Calculated properties

| Crystal | Space group | Functional | Result |
|---|---|---|---|
| SnTe2 (tin ditelluride) | R-3m, No. 166 | r2SCAN+rVV10 | energy above hull (E_hull) 49 meV/atom; E_coh per atom 2.97 eV/atom; electronic DOS g(EF) 0.31 per eV per atom; bare linear specific-heat coefficient γb 2.22 mJ/(mol K²); density 6.55 g/cm3; formation energy E_f calculated with spin–orbit coupling (SOC) -0.150 eV/atom |
| Mg4AgGa3 | Pmma, No. 51 | r²SCAN | energy above hull (E_hull) 47 meV/atom; E_coh per atom 2.41 eV/atom; electronic DOS g(EF) 0.29 per eV per atom; bare linear specific-heat coefficient γb 5.52 mJ/(mol K²); density 4.67 g/cm3 |
| Li3CmSb2 | P-3m1, No. 164 | r²SCAN | energy above hull (E_hull) 0.0 meV/atom; E_coh per atom 3.19 eV/atom; electronic DOS g(EF) 0.03 per eV per atom; bare linear specific-heat coefficient γb 0.08 ×10⁻⁴ k_B/K per atom; density 6.45 g/cm3; total magnetic moment 7 μB per formula unit |
| WPt6Cu | P4/mmm, No. 123 | r²SCAN | energy above hull (E_hull) 29 meV/atom; E_coh per atom 5.99 eV/atom; electronic DOS g(EF) 0.58 per eV per atom; bare linear specific-heat coefficient γb 10.96 mJ/(mol K²); density 19.83 g/cm3; formation energy E_f calculated with spin–orbit coupling (SOC) -0.225 eV/atom |
| Al23SnB8N32 | P1, No. 1 | a learned potential, harmonic, at constant volume, without any electrons' part, on a structure that the potential relaxed and DFT didn't | lattice specific heat Cv at 298 K (harmonic phonons, ML potential) 896 J/(mol K) |
| ErPdIn | P-62m, No. 189 | r²SCAN | energy above hull (E_hull) 0.0 meV/atom; electronic DOS g(EF) 0.71 per eV per atom; bare linear specific-heat coefficient γb 5.01 mJ/(mol K²); density 10.16 g/cm3 |
| ZrNiPt7 | Fmm2, No. 42 | PBEsol+DMFT | Sommerfeld constant 30.915 mJ/(mol K²) |
| La4CeTh3N8 | R-3m, No. 166 | r²SCAN | energy above hull (E_hull) 0.0 meV/atom; E_coh per atom 6.42 eV/atom; electronic DOS g(EF) 0.40 per eV per atom; bare linear specific-heat coefficient γb 15.2 mJ/(mol K²); density 8.75 g/cm3; formation energy E_f calculated with spin–orbit coupling (SOC) -1.685 eV/atom |